{"formula": "orthorhombic Ag2HgSnTe4", "sg": "Pmn21", "xc": "r2SCAN+rVV10", "magnetic moment [μB per formula unit]": 0.00}
{"formula": "trigonal Gd2HfN3", "sg": "P-3m1", "xc": "r2SCAN", "total spin moment [μB per formula unit]": 0.00}
{"formula": "tetragonal Ag2HgO2", "sg": "P43212", "xc": "r2SCAN", "total magnetic moment [μB/formula unit]": 0.00}
{"formula": "CsC2N3", "sg": "Pbcm", "xc": "r2SCAN", "magnetic moment per formula unit [μB]": 0.00}
{"formula": "monoclinic WV2S2Se4", "sg": "Cm", "xc": "HSE06+D3(BJ)", "remark": "another spin order may be lower", "total magnetic moment [μB per formula unit]": 1.98}
{"formula": "Heusler VMn2Al", "sg": "Fm-3m", "xc": "PBE", "remark": "doubtful", "total spin moment per formula unit [μB]": 1.99}
{"formula": "cubic CdMn4Fe3O12", "sg": "Im-3", "xc": "r2SCAN", "net moment per formula unit [μB]": 0.00}
{"formula": "LiSbO3", "sg": "R3c", "xc": "r2SCAN", "total magnetic moment [μB per formula unit]": 0.00}
{"formula": "trigonal Fe3Co4Ni2Si3", "sg": "P-3m1", "xc": "WC", "remark": "another spin order may be lower", "net moment m per formula unit [μB]": 13.23}
{"formula": "tetragonal Be8SiC5", "sg": "I-4m2", "xc": "r2SCAN", "magnetic moment [μB per formula unit]": 0.00}
{"formula": "tetragonal Ti3VRh4", "sg": "I4/mmm", "xc": "PBEsol", "remark": "another spin order may be lower", "total moment μ_tot [μB per formula unit]": 1.65}
{"formula": "monoclinic GdWO4Cl", "sg": "C2/m", "xc": "r2SCAN", "remark": "the magnetic order is undecided", "net moment m per formula unit [μB]": 0.00}
{"formula": "tetragonal RbMg4BiAs2", "sg": "P4/mmm", "xc": "r2SCAN", "net magnetic moment [μB/formula unit]": 0.00}
{"formula": "GeMoO4", "sg": "P-1", "xc": "r2SCAN", "total magnetic moment [μB/formula unit]": 0.00}
{"formula": "monoclinic Rb2LaCeS4", "sg": "P2/m", "xc": "r2SCAN+rVV10", "magnetic moment [μB per formula unit]": 1.00}
{"formula": "LiMn2N3", "sg": "R-3m", "xc": "r2SCAN", "total spin moment [μB per formula unit]": 0.00}
{"formula": "cubic TbMg3", "sg": "Fm-3m", "xc": "PBE", "remark": "4f moments left out", "total magnetic moment per formula unit [μB]": 0.00}
{"formula": "CrAuSe4", "sg": "P2/m", "xc": "r2SCAN", "net moment per formula unit [μB]": 0.00}
{"formula": "tetragonal BaUTiO6", "sg": "P4/nmm", "xc": "r2SCAN+U", "total magnetic moment [μB per formula unit]": 0.00}
{"formula": "cubic VAu3", "sg": "Pm-3m", "xc": "r2SCAN", "magnetic moment per formula unit [μB]": 0.00}
{"formula": "rhombohedral Pd2NiAu", "sg": "R-3m", "xc": "AM05", "magnetic moment per formula unit [μB]": 1.25}
{"formula": "HgCd3O4", "sg": "Pmn21", "xc": "HSEsol", "magnetic moment per formula unit [μB]": 0.00}
{"formula": "trigonal GST124", "xc": "optB86b-vdW", "total magnetic moment [μB per formula unit]": 0.00}
{"formula": "triclinic RbSbF6 (rubidium hexafluoroantimonate)", "sg": "P1", "xc": "PBE", "net magnetic moment [μB/formula unit]": 0.00}
{"formula": "hexagonal CaPtSi", "sg": "P63/mmc", "xc": "PBE", "net magnetic moment [μB/formula unit]": 0.00}
{"formula": "monoclinic La15MoO16Se3S8Cl", "sg": "Pm", "xc": "r2SCAN", "remark": "the magnetic order is undecided", "net moment per formula unit [μB]": 4.00}
{"formula": "tetragonal HoTiGe", "sg": "P4/nmm", "xc": "r2SCAN", "remark": "4f moments left out", "total spin moment [μB per formula unit]": 0.49}
{"formula": "LiMgZnMn3O8", "sg": "R3m", "xc": "optB88-vdW", "remark": "another spin order may be lower", "total magnetic moment per formula unit [μB]": 8.01}
{"formula": "monoclinic Co2Pd5Ni5", "sg": "C2/m", "xc": "HSE06", "total magnetic moment [μB per formula unit]": 10.20}
{"formula": "VInSbF6", "sg": "P3", "xc": "r2SCAN+rVV10", "magnetic moment per formula unit [μB]": 3.00}
{"formula": "hexagonal Cs2TiPCl", "sg": "P-6m2", "xc": "PBEsol", "remark": "another spin order may be lower", "net moment [μB/formula unit]": 1.89}
{"formula": "infinite-layer CaFeO2", "sg": "P4/mmm", "xc": "PBE", "remark": "other calculations of this phase find no net moment", "total moment μ_tot [μB per formula unit]": 2.78}